DFT results

With r2SCAN+rVV10, we obtain for monoclinic CsSbSe2 (No. 14) a pressure coefficient of the mean refractive index of 71.24 10⁻³ per GPa, a stress-optical constant C_max of 61.41 per TPa, a maximum M2 (longitudinal acoustic mode) of 282.49 10⁻¹⁵ s³/kg and a Brillouin figure (n⁷p²/ρv)_max of 3062 10⁻⁹ m² s/kg.

With HSE06 hybrid DFT, we obtain for InAlSiSe4 (I-4) a calculated Eg of 2.47 eV.